GGA-PBEsol run on cadmium germanium diphosphide chalcopyrite (remark: without LO-TO splitting) finished: highest-frequency Γ mode without LO–TO splitting = 378 cm^-1